Compound & Symmetry & Theory & Result \\
\hline
Ca2BiSbO6 & P21/m & r²SCAN & field gradient Vzz (Bi) -42.4 ×10²¹ V/m²; field gradient's asymmetry (Bi) 0.21; quadrupole coupling size (Bi) 432 MHz; highest NQR line (Bi) 71.8 MHz; field gradient Vzz (Sb) 21.6 ×10²¹ V/m²; field gradient's asymmetry (Sb) 0.04 \\
VCoNiZn & P4mm & r²SCAN & field gradient Vzz (V) 2.62 ×10²¹ V/m²; field gradient's asymmetry (V) 0.00; quadrupole coupling size (V) 3.29 MHz; highest NQR line (V) 0.705 MHz; field gradient Vzz (Co) 0.38 ×10²¹ V/m²; field gradient's asymmetry (Co) 0.00 \\
EuMn2GeN & Cmcm & r²SCAN & field gradient Vzz (Eu) 7.80 ×10²¹ V/m²; field gradient's asymmetry (Eu) 0.33; quadrupole coupling size (Eu) 170 MHz; highest NQR line (Eu) 50.1 MHz; field gradient Vzz (Mn) -5.73 ×10²¹ V/m²; field gradient's asymmetry (Mn) 0.89 \\
Ca2AgPaS5 & Cmc21 & r2SCAN+rVV10 & field gradient Vzz (Ag) -7.14 ×10²¹ V/m²; field gradient's asymmetry (Ag) 0.17; field gradient Vzz (Pa) 25.0 ×10²¹ V/m²; field gradient's asymmetry (Pa) 0.03 \\
CaCr(PO4)2 & P-3 & r2SCAN+U & field gradient Vzz (Ca) 0.62 ×10²¹ V/m²; field gradient's asymmetry (Ca) 0.00; quadrupole coupling size (Ca) 0.609 MHz; highest NQR line (Ca) 0.131 MHz; field gradient Vzz (Cr) 7.91 ×10²¹ V/m²; field gradient's asymmetry (Cr) 0.00 \\
Y2ZrIr2 & Immm & r²SCAN & field gradient Vzz (Y) 4.48 ×10²¹ V/m²; field gradient's asymmetry (Y) 0.85; field gradient Vzz (Zr) 14.1 ×10²¹ V/m²; field gradient's asymmetry (Zr) 0.66; quadrupole coupling size (Zr) 60.1 MHz; highest NQR line (Zr) 16.8 MHz \\
CaMg2FeH8 & P-3m1 & r²SCAN & field gradient Vzz (Ca) -2.44 ×10²¹ V/m²; field gradient's asymmetry (Ca) 0.00; quadrupole coupling size (Ca) 2.41 MHz; highest NQR line (Ca) 0.516 MHz; field gradient Vzz (Mg) -0.55 ×10²¹ V/m²; field gradient's asymmetry (Mg) 0.00 \\
SnTeSe4 & C2/m & r2SCAN+rVV10 & field gradient Vzz (Sn) 0.40 ×10²¹ V/m²; field gradient's asymmetry (Sn) 0.74; field gradient Vzz (Te) 2.55 ×10²¹ V/m²; field gradient's asymmetry (Te) 0.75 \\
ordered Rb0.5K1.5ThTe3 & C2/m & r2SCAN+rVV10 & field gradient Vzz (Rb) 3.35 ×10²¹ V/m²; field gradient's asymmetry (Rb) 0.91; quadrupole coupling size (Rb) 10.8 MHz; highest NQR line (Rb) 6.12 MHz; field gradient Vzz (Th) -11.0 ×10²¹ V/m²; field gradient's asymmetry (Th) 0.75 \\
ordered Sr1.5Ca0.5Au & C2/m & r²SCAN & field gradient Vzz (Ca) 1.67 ×10²¹ V/m²; field gradient's asymmetry (Ca) 0.32; quadrupole coupling size (Ca) 1.65 MHz; highest NQR line (Ca) 0.349 MHz \\
Cs2VI2Br4 & I4/mmm & r2SCAN+U+rVV10 & field gradient Vzz (Cs) 2.08 ×10²¹ V/m²; field gradient's asymmetry (Cs) 0.54; quadrupole coupling size (Cs) 0.173 MHz; highest NQR line (Cs) 0.036 MHz; field gradient Vzz (V) 7.87 ×10²¹ V/m²; field gradient's asymmetry (V) 0.16 \\
Hf2Rh2Sn & P4/mbm & r²SCAN & field gradient Vzz (Sn) 8.75 ×10²¹ V/m²; field gradient's asymmetry (Sn) 0.00 \\